Q: What does r2SCAN give for NbWFe4 (space group F-43m)?
A: The ε″ (interband, 3 eV) is 19 and the ε″ (interband, 5 eV) is 12.

Q: What does r2SCAN give for Sr2AgZn (space group P4/mmm)?
A: The ε″ (interband, 0.5 eV) is 41, the ε″ (interband, 0.75 eV) is 31, the ε″ (interband, 1 eV) is 19, the ε″ (interband, 1.25 eV) is 8.5, the ε″ (interband, 1.5 eV) is 5.6 and the ε″ (interband, 2 eV) is 5.5.